Compound	Space group	Method	Remark	Result
cubic Sr$_2$FeAmO$_6$	Fm-3m	r²SCAN+U	-	magnetic moment 9.0 μB/formula unit
monoclinic MnFePt$_2$Ni$_8$	C2/m	HSE06 hybrid DFT	another spin order may be lower	total magnetic moment per formula unit 15.31 μB
trigonal K$_3$Sc(PO$_4$)$_2$	P-3	r²SCAN+rVV10	-	total spin moment per formula unit 0.00 μB
TbTeI	Pmmn	HSE06+D3	4f moments left out	total magnetization 0.00 μB per formula unit